Calculated properties

Calculations on a Na_i center in wolframite InTaO4 with the study of a defect (r2SCAN, against HSE06's band edges, with one trapped carrier's self-interaction removed) yield a defect's formation energy in mid-gap, under the growth that favours it of 1.34 eV and an interstitial's formation energy in mid-gap, from its element of -0.45 eV. With r²SCAN, we obtain for the potassium thorium fluoride K2ThF6 (P-62m) (absolute temperature 300 K) a median speed (heat carriers along the worst direction) of 1.6 km/s and a median lifetime (heat carriers along the worst direction) of 5.9 ps. Calculations on the yttrium rhodium zinc germanide Y2Rh4ZnGe3 (P-4m2) with r²SCAN yield a states at the Fermi level per eV per atom of its element (Y 4d) of 0.91, a states at the Fermi level per eV per atom of its element (Rh 4d) of 0.52, a states at the Fermi level per eV per atom of its element (Zn 3d) of 0.020, a states at the Fermi level per eV per atom of its element (Ge 4s) of 0.052 and a states at the Fermi level per eV per atom of its element (Ge 4p) of 0.54. With r2SCAN+rVV10, we obtain for hexagonal AcBr3(10-10) covered by 1T-PtTe2(0001) a shortest distance across of 3.29 Å and an interface dipole of 0.00 eV. Calculations on NaAg2PtCl8 (P2/m) with r2SCAN+rVV10 yield a net magnetic moment of 0.0 μB/atom. Calculations on AcH2 (Fm-3m) (no spin) with r2SCAN+rVV10 yield a volume of 17 Å³/atom. Calculations on a S_Br center in PrOBr (P4/nmm) with HSE (remark: 4f levels left out) yield a transition level above valence band (0/-1) of 1.87 eV and a transition level below conduction band (0/-1) of 3.66 eV. Calculations on SnMo6S8 (R-3) with r²SCAN yield a formation energy of -0.8 eV/atom.